{"formula": "tetragonal GdZnAsO", "sg": "P4/nmm, #129", "xc": "r²SCAN", "Gd root mean square displacement (1D RMSD) at 0 K [Å]": 0.033, "Zn root mean square displacement (1D RMSD) at 0 K [Å]": 0.048, "As root mean square displacement (1D RMSD) at 0 K [Å]": 0.043, "O root mean square displacement (1D RMSD) at 0 K [Å]": 0.054}
{"formula": "rhombohedral Ni15S32", "sg": "R-3, #148", "xc": "r²SCAN", "density ρ [g/cm³]": 4.34, "energy relative to competing phases [meV atom⁻¹]": 5, "energy of cohesion [eV atom⁻¹]": 3.90, "N(EF) [per eV per atom]": 0.08}
{"formula": "monoclinic ordered Zn0.8Cd0.2S0.4Te0.6", "sg": "Cm, #8", "xc": "HSE06", "average distance from Cd to its 4 nearest neighbors [Å]": 2.638, "average distance from Zn to its 4 nearest neighbors [Å]": 2.564}
{"formula": "amorphous Hf83Sc11Ta6 oxide", "xc": "r2SCAN with HSE06's shift", "remark": "a learned potential made the glass", "calculated Tauc gap [eV]": 5.244, "RI at 633 nm": 2.109}
{"formula": "MgMn2Au8", "sg": "C2/m", "xc": "r²SCAN", "Mn quadrupolar coupling magnitude [MHz]": 5.64, "frequency of the uppermost Mn NQR line [MHz]": 1.53}
{"formula": "orthorhombic LiHgPu2O8", "sg": "Cmmm, #65", "xc": "r2SCAN+U", "fully spin-polarised energy range at the top of the valence band [eV]": 0.29, "CBM offset between the two spin channels [eV]": 1.22}
{"formula": "monoclinic Ti5VC4", "sg": "C2/m, #12", "xc": "r²SCAN", "minimum over directions of the r2SCAN phonon-limited resistivity ρ at 300 K [μΩ cm]": 57.97}
{"formula": "triclinic AgZnF5", "sg": "P-1, #2", "xc": "r²SCAN", "principal EFG component Vzz at the Zn site [×10²¹ V/m²]": 4.01, "Zn quadrupolar asymmetry parameter ηQ": 0.45, "Zn quadrupolar coupling magnitude [MHz]": 11.8, "frequency of the uppermost Zn NQR line [MHz]": 3.42}
{"formula": "K3B5O8(OH)2", "sg": "Fdd2", "xc": "r²SCAN", "energy above hull (E_hull) [meV atom⁻¹]": 3, "energy of cohesion [eV atom⁻¹]": 5.66, "density ρ [g/cm³]": 2.18}
{"formula": "CrPd8", "sg": "I4/mmm", "case": "spins alternating (110) planes", "xc": "rVV10", "remark": "doubtful: it includes the strain energy of another functional's geometry", "energy relative to the FM-initialized state [meV per Cr atom]": -6.24}
{"formula": "MnRu3Si8", "sg": "C2/m", "case": "j: 1.1, double counting: fixed, kelvin: 600", "xc": "r2SCAN+DMFT at 600 K with J = 1.1 eV and a fixed double counting", "magnetic-ion contribution to the states at the poorer edge of the DMFT gap (0 if there is no gap or a wide band sets it) [%]": 0.00}
{"formula": "tetragonal Fe2CoCu", "sg": "P4/mmm, #123", "case": "double counting: fixed, bands: pbesol, kelvin: 600", "xc": "PBEsol+DMFT at 600 K with a fixed double counting, paramagnetic", "charge gap of the paramagnetic DMFT solution [eV]": 0.0, "largest screened local moment along one axis from paramagnetic DMFT [μ_B]": 2.31, "largest equal-time local moment ⟨m_z²⟩^(1/2) from dynamical mean-field theory (DMFT) [μ_B]": 2.61}
{"formula": "tetragonal Zr2FeIn", "sg": "P4/mmm, #123", "xc": "HSE06", "remark": "doubtful: it relaxed to a cell whose proportions differ from the given one's by over 8%", "atomic volume [Å^3/atom]": 19.8}
{"formula": "monoclinic AcBi3S6", "sg": "P2_1/m, #11", "case": "Mn-for-Bi substitution, 2e site at (0.34, 0.25, 0.9), most favorable growth conditions for the defect", "xc": "r2SCAN+rVV10 with HSE06 band edges", "remark": "further charges may be stable", "energy of formation for net charge -1 with the electron chemical potential at the VBM [eV]": 1.58}
{"formula": "rhombohedral ordered K0.25Na2.75AlF6", "sg": "R3, #146", "xc": "r²SCAN", "remark": "without LO-TO splitting", "highest phonon wavenumber at q = 0 (without LO–TO splitting) [cm⁻¹]": 631}
{"formula": "orthorhombic Ti4Ru3Rh", "sg": "Pmmm, #47", "xc": "r²SCAN", "remark": "metallic, and in good metals electrons carry most of the heat", "ratio of bulk to shear moduli (K/G)": 2.14, "longitudinal elastic wave velocity (vl) [km s⁻¹]": 6.52, "S-wave velocity VS [km s⁻¹]": 3.49, "average sound velocity [km s⁻¹]": 3.90, "Debye temperature θD [K]": 477, "κL,min [W/(m K)]": 1.3}